{"formula": "CuZnCl4", "sg": "P-1, #2", "xc": "r2SCAN+rVV10 shifted to the HSE06 gap", "refractive index at 589 nm in a direction 47° from the a axis": 1.80, "principal refractive index at 589 nm (axis inclined 51° to c)": 1.99, "RI at 589 nm (vibration direction 32° from b)": 2.13}